Computed values

[r2SCAN] monoclinic ordered InGa0.5Al0.5O3 (No. 8): volume of the conventional unit cell (20 atoms) = 232.5 Å³
[r²SCAN+D4] monoclinic ZrS3 (zirconium trisulphide) (No. 11): unit-cell volume = 168.9 Å³, number of formula units Z = 2, volume per atom = 21.11 Å³
[PBEsol] monoclinic Nb4W3 (No. 12): cell volume V = 232.1 Å³, number of atoms in the cell = 14
[PET-OMat-S (machine-learned potential)] Sc3PbC (Pm-3m): volume of the unit cell = 95.01 Å³, number of atoms in the cell = 5
[PBEsol] tetragonal Ta2VC3 (No. 139): volume of the unit cell (12 atoms) = 124.6 Å³, volume per atom = 10.39 Å³
[SevenNet-0 (machine-learned potential)] LaPd2Ge2 (I4/mmm): unit cell volume = 198.7 Å³, number of atoms in the cell = 10
[PET-OMAD-S (machine-learned potential)] orthorhombic HfV3 (No. 65): conventional cell volume = 119.4 Å³, number of atoms in the cell = 8
[optPBE-vdW] TaCr2C2 (R-3m): unit cell volume (hexagonal axes) = 160.5 Å³, number of atoms in the cell = 15, volume per atom = 10.70 Å³
[r2SCAN] orthorhombic Lu2AuCu (No. 26): volume of the unit cell (8 atoms) = 169.4 Å³, volume per atom = 21.18 Å³
[r2SCAN] cubic MoGe (No. 198): conventional cell volume = 122.8 Å³, number of atoms in the cell = 8
[PET-OMat-S (machine-learned potential)] Cs2PuCl6 (P-3m1): cell volume = 317.1 Å³, number of atoms in the cell = 9
[r2SCAN] monoclinic Li2Fe3N3 (No. 8): cell volume V = 158.6 Å³, number of formula units Z = 2
[r2SCAN] monoclinic B6N5P (No. 8): unit-cell volume (24 atoms) = 163.6 Å³
[PET-OMat-S (machine-learned potential)] tetragonal RuAl2 (No. 139): cell volume (Z = 2) = 84.06 Å³
[r²SCAN+rVV10] orthorhombic ordered CdTe0.75S0.25 (No. 25): unit-cell volume (8 atoms) = 255.4 Å³
[PBE] rhombohedral ScGaO3 (No. 161): unit cell volume (hexagonal axes, Z = 6) = 330.7 Å³
[PET-OMAD-S (machine-learned potential)] tetragonal ordered CsBr0.5I0.5 (No. 123): cell volume (4 atoms) = 205.5 Å³, volume per atom = 51.37 Å³
[Stillinger-Weber (force field)] rhombohedral Hg3Zn2STe4 (No. 160): unit cell volume (hexagonal axes) = 878.8 Å³, number of formula units Z = 3
[PET-MAD-S 1.6 (machine-learned potential)] Ag (metallic silver): unit cell volume = 69.87 Å³, number of atoms in the cell = 4
[PBEsol] ScPd6Pb2 (P-62m): unit cell volume = 154.4 Å³, number of formula units Z = 1
[HISS] Ag2Pd2Al3 (Imm2) (remark: doubtful: it relaxed to a cell whose proportions differ from the given one's by over 8%): unit cell volume (Z = 2) = 217.4 Å³
[PBEsol] Na2C2PN (Pmm2): conventional cell volume = 115.2 Å³, number of atoms in the cell = 6
[r2SCAN] monoclinic Dy2Ir2Be (No. 15): conventional cell volume = 374.8 Å³, number of atoms in the cell = 20, volume per atom = 18.74 Å³
[r²SCAN+D3(BJ)] TlHSe (P-1): unit cell volume = 154.6 Å³, number of atoms in the cell = 6